Formula, Symmetry, Theory, Remark, Result, experiment
In2MgBa2Sb4, "C2/m, No. 12", r²SCAN+rVV10, -, energy above the convex hull 63 meV atom⁻¹; atomization energy per atom 3.25 eV/atom; DOS(EF) 0.22 per eV per atom; band-structure Sommerfeld coefficient γ_band 4.68 mJ/(mol K²); mass per unit volume 5.93 g cm⁻³; formation energy with SOC -0.721 eV/atom, -
inverse Heusler CoFe2Ge, -, DFT (r2SCAN), -, energy above the convex hull 47 meV atom⁻¹; atomization energy per atom 4.58 eV/atom; DOS(EF) 0.67 per eV per atom; band-structure Sommerfeld coefficient γ_band 6.36 mJ/(mol K²); mass per unit volume 8.76 g cm⁻³, -
TaHfC2, "R-3m, No. 166", DFT (r2SCAN), -, energy above the convex hull 0.0 meV atom⁻¹; atomization energy per atom 8.32 eV/atom; DOS(EF) 0.27 per eV per atom; band-structure Sommerfeld coefficient γ_band 2.56 mJ/(mol K²); mass per unit volume 13.58 g cm⁻³; formation energy with SOC -0.927 eV/atom, "Ta0.5Hf0.5C (alloy, rock salt, Fm-3m): density = 13.6 g/cm³ (X-ray diffraction)"
InTl3Eu2, "P3m1, No. 156", DFT (r2SCAN), -, energy above the convex hull 4 meV atom⁻¹; atomization energy per atom 2.65 eV/atom; DOS(EF) 0.21 per eV per atom; band-structure Sommerfeld coefficient γ_band 2.94 mJ/(mol K²); mass per unit volume 9.66 g cm⁻³; formation energy with SOC -0.526 eV/atom, -
Ti2NiIrCu2Ga2, P-4m2, DFT (r2SCAN), -, energy above the convex hull 77 meV atom⁻¹; atomization energy per atom 4.81 eV/atom; DOS(EF) 0.62 per eV per atom; band-structure Sommerfeld coefficient γ_band 11.60 mJ/(mol K²); mass per unit volume 9.50 g cm⁻³; formation energy with SOC -0.483 eV/atom, -
PbTaTi2, "P4/mmm, No. 123", DFT (r2SCAN), -, energy above the convex hull 10 meV atom⁻¹; atomization energy per atom 5.14 eV/atom; DOS(EF) 0.61 per eV per atom; band-structure Sommerfeld coefficient γ_band 5.72 mJ/(mol K²); mass per unit volume 10.76 g cm⁻³; formation energy with SOC -0.107 eV/atom, -
Sc11Ni4Zn9, Cmmm, DFT (r2SCAN), -, energy above the convex hull 5 meV atom⁻¹; atomization energy per atom 3.61 eV/atom; DOS(EF) 0.60 per eV per atom; band-structure Sommerfeld coefficient γ_band 34.1 mJ/(mol K²); mass per unit volume 5.27 g cm⁻³, -
RhNiSrGe2, "P4/nmm, No. 129", DFT (r2SCAN), -, energy above the convex hull 27 meV atom⁻¹; atomization energy per atom 4.59 eV/atom; DOS(EF) 0.41 per eV per atom; band-structure Sommerfeld coefficient γ_band 4.85 mJ/(mol K²); mass per unit volume 7.34 g cm⁻³, -
InCoZr, "P-62m, No. 189", DFT (r2SCAN), -, energy above the convex hull 60 meV atom⁻¹; atomization energy per atom 4.58 eV/atom; DOS(EF) 0.67 per eV per atom; band-structure Sommerfeld coefficient γ_band 4.74 mJ/(mol K²); mass per unit volume 8.27 g cm⁻³, -
Pt3Pd3Mn2, "Pmmm, No. 47", DFT (r2SCAN), -, energy above the convex hull 0.0 meV atom⁻¹; atomization energy per atom 4.92 eV/atom; DOS(EF) 0.87 per eV per atom; band-structure Sommerfeld coefficient γ_band 16.48 mJ/(mol K²); mass per unit volume 14.15 g cm⁻³; formation energy with SOC -0.429 eV/atom, -
AlIn5Zr6, "Immm, No. 71", DFT (r2SCAN), -, energy above the convex hull 16 meV atom⁻¹; atomization energy per atom 4.58 eV/atom; DOS(EF) 0.56 per eV per atom; band-structure Sommerfeld coefficient γ_band 15.8 mJ/(mol K²); mass per unit volume 7.39 g cm⁻³, -
Mg5La4, "I4/mmm, No. 139", DFT (r2SCAN), -, energy above the convex hull 95 meV atom⁻¹; atomization energy per atom 2.74 eV/atom; DOS(EF) 0.73 per eV per atom; band-structure Sommerfeld coefficient γ_band 15.39 mJ/(mol K²); mass per unit volume 4.11 g cm⁻³, -
Rh3Y2Sb, "P63/mmc, No. 194", DFT (r2SCAN), -, energy above the convex hull 36 meV atom⁻¹; atomization energy per atom 5.43 eV/atom; DOS(EF) 0.45 per eV per atom; band-structure Sommerfeld coefficient γ_band 6.36 mJ/(mol K²); mass per unit volume 8.93 g cm⁻³; formation energy with SOC -0.905 eV/atom, -
GaNi2Y6, "Immm, No. 71", DFT (r2SCAN), -, energy above the convex hull 8 meV atom⁻¹; atomization energy per atom 4.45 eV/atom; DOS(EF) 0.87 per eV per atom; band-structure Sommerfeld coefficient γ_band 18.45 mJ/(mol K²); mass per unit volume 5.36 g cm⁻³, -
TiZr2Te4, "C2/m, No. 12", r²SCAN+rVV10, -, energy above the convex hull 0.0 meV atom⁻¹; atomization energy per atom 4.86 eV/atom; DOS(EF) 0.51 per eV per atom; band-structure Sommerfeld coefficient γ_band 8.40 mJ/(mol K²); mass per unit volume 6.66 g cm⁻³; formation energy with SOC -1.008 eV/atom, -
Co2NbP, "Pnma, No. 62", DFT (r2SCAN), -, energy above the convex hull 99 meV atom⁻¹; atomization energy per atom 5.38 eV/atom; DOS(EF) 0.53 per eV per atom; band-structure Sommerfeld coefficient γ_band 5.04 mJ/(mol K²); mass per unit volume 8.29 g cm⁻³, -
AgTe2Se4, "P-1, No. 2", r²SCAN+rVV10, -, energy above the convex hull 65 meV atom⁻¹; atomization energy per atom 2.69 eV/atom; DOS(EF) 0.38 per eV per atom; band-structure Sommerfeld coefficient γ_band 6.23 mJ/(mol K²); mass per unit volume 6.01 g cm⁻³; formation energy with SOC 0.023 eV/atom, -
Zr2UCa3P6, "C2/m, No. 12", DFT (r2SCAN), -, energy above the convex hull 0.0 meV atom⁻¹; atomization energy per atom 5.06 eV/atom; DOS(EF) 0.26 per eV per atom; band-structure Sommerfeld coefficient γ_band 7.3 mJ/(mol K²); mass per unit volume 4.55 g cm⁻³; formation energy with SOC -1.453 eV/atom, -
CaIrSb2, P4/nmm, DFT (r2SCAN), -, energy above the convex hull 112 meV atom⁻¹; atomization energy per atom 4.20 eV/atom; DOS(EF) 0.38 per eV per atom; band-structure Sommerfeld coefficient γ_band 3.56 mJ/(mol K²); mass per unit volume 8.34 g cm⁻³; formation energy with SOC -0.615 eV/atom, -
Sc2Co12B7, P-6, DFT (r2SCAN), -, energy above the convex hull 84 meV atom⁻¹; atomization energy per atom 5.41 eV/atom; DOS(EF) 0.70 per eV per atom; band-structure Sommerfeld coefficient γ_band 34.6 mJ/(mol K²); mass per unit volume 7.37 g cm⁻³, -
Sn4Pt4La3, "Immm, No. 71", DFT (r2SCAN), -, energy above the convex hull 53 meV atom⁻¹; atomization energy per atom 5.35 eV/atom; DOS(EF) 0.59 per eV per atom; band-structure Sommerfeld coefficient γ_band 15.3 mJ/(mol K²); mass per unit volume 10.88 g cm⁻³; formation energy with SOC -1.013 eV/atom, -
In4PtPd3Sr2, "P-4m2, No. 115", DFT (r2SCAN), -, energy above the convex hull 42 meV atom⁻¹; atomization energy per atom 3.83 eV/atom; DOS(EF) 0.47 per eV per atom; band-structure Sommerfeld coefficient γ_band 11.1 mJ/(mol K²); mass per unit volume 8.12 g cm⁻³; formation energy with SOC -0.699 eV/atom, -
SnNiNd, "Pnma, No. 62", DFT (r2SCAN), 4f levels left out, energy above the convex hull 0.0 meV atom⁻¹; DOS(EF) 0.78 per eV per atom; band-structure Sommerfeld coefficient γ_band 5.52 mJ/(mol K²); mass per unit volume 8.21 g cm⁻³; formation energy with SOC -0.651 eV/atom, -
Ta4Ir5Ga, Pmmm, DFT (r2SCAN), -, energy above the convex hull 56 meV atom⁻¹; atomization energy per atom 7.63 eV/atom; DOS(EF) 0.63 per eV per atom; band-structure Sommerfeld coefficient γ_band 14.9 mJ/(mol K²); mass per unit volume 18.75 g cm⁻³; formation energy with SOC -0.604 eV/atom, -